Computed values

We ran r2SCAN on Sr2Ce4HfN8 [I4/mmm] and found that its theoretical minimum direct band gap is 0.69 eV. We ran HSE06 on ZnCoO3 [P-1] and found that its theoretical minimum direct band gap is 2.45 eV. When GdMoO4 [I41/amd] is calculated with r2SCAN+U, the theoretical minimum direct band gap is 0.93 eV. When spinel Tm2CdS4 is calculated with PBEsol (remark: 4f levels left out), the theoretical minimum direct band gap is 1.00 eV. As measured, it has a band gap of 2.4 eV (spinel). When Ba9As4S15 [R3m] is calculated with HSE06, the theoretical minimum direct band gap is 2.92 eV and the theoretical SOC-corrected band gap is 2.74 eV. When marcasite-type osmium diphosphide is calculated with HSE06, the theoretical minimum direct band gap is 1.84 eV, the theoretical density is 9.60 g/cm³ and the energy relative to the most stable decomposition products is -152 meV/atom. In experiments on it, the density is 9.531 g/cm³ (300 K). When TbHI2 [R3m] is calculated with HSE06 (remark: 4f levels left out), the theoretical minimum direct band gap is 4.07 eV. When RuBrF3 [Cmmm] is calculated with HSE06, the theoretical minimum direct band gap is 2.73 eV. When In2Ge2O7 (indium digermanate) [C2/m] is calculated with HSE06, the theoretical minimum direct band gap is 3.89 eV, the theoretical SOC-corrected band gap is 3.89 eV, the theoretical density is 5.67 g/cm³ and the energy relative to the most stable decomposition products is -27 meV/atom. We ran HSE06+D3 on LiCuCdGeS4 [I-4] and found that its theoretical minimum direct band gap is 2.65 eV, its theoretical SOC-corrected band gap is 2.64 eV, its theoretical density is 4.05 g/cm³ and its energy relative to the most stable decomposition products is 18 meV/atom. When PaTeI2 [Cm] is calculated with r2SCAN+rVV10, the theoretical minimum direct band gap is 0.44 eV and the theoretical SOC-corrected band gap is 0.31 eV. When CsPrHgSe3 [Cmcm] is calculated with HSE06 (remark: 4f levels left out), the theoretical minimum direct band gap is 2.26 eV, the theoretical SOC-corrected band gap is 2.15 eV and the theoretical min. direct gap (incl. SOC) is 2.15 eV. When LiPb2SbTe4 [P2/m] is calculated with HSE06, the theoretical minimum direct band gap is 0.29 eV and the theoretical SOC-corrected band gap is 0.00 eV. When NaPbBiO3 [P21/m] is calculated with HSE06, the theoretical minimum direct band gap is 3.17 eV, the theoretical SOC-corrected band gap is 2.94 eV and the theoretical min. direct gap (incl. SOC) is 3.00 eV. We ran HSE06 on alpha-diarsenic tritelluride and found that its theoretical minimum direct band gap is 0.88 eV. Measurements on As2Te3 (C2/m) find a band gap of 1.0 eV (monoclinic, 0 K). We ran HSE06 on Rb2WBr4Cl2 [C2/m] and found that its theoretical minimum direct band gap is 1.30 eV. When Ba4B11O20F [Cmc21] is calculated with HSE06, the theoretical minimum direct band gap is 6.69 eV and the theoretical SOC-corrected band gap is 6.70 eV. When Ca6N3IBr2 [P-3m1] is calculated with HSE06, the theoretical minimum direct band gap is 3.55 eV. When HgNF [P21/c] is calculated with HSE06, the theoretical minimum direct band gap is 3.49 eV, the theoretical SOC-corrected band gap is 2.97 eV and the theoretical min. direct gap (incl. SOC) is 3.45 eV. We ran HSE06 on C5H7Cl3O [P21/c] and found that its theoretical minimum direct band gap is 5.27 eV and its theoretical SOC-corrected band gap is 5.27 eV. When BaSeS2 [C2/c] is calculated with HSE06, the theoretical minimum direct band gap is 1.94 eV and the theoretical SOC-corrected band gap is 1.61 eV. When KAg2SbS4 [I-42m] is calculated with HSE06, the theoretical minimum direct band gap is 2.27 eV. When Mg2AsN3 [Cmc21] is calculated with HSE06, the theoretical minimum direct band gap is 4.22 eV. We ran HSE06 on CsTlAgCl3 [P21/m] and found that its theoretical minimum direct band gap is 4.12 eV, its theoretical SOC-corrected band gap is 4.05 eV and its theoretical min. direct gap (incl. SOC) is 4.07 eV.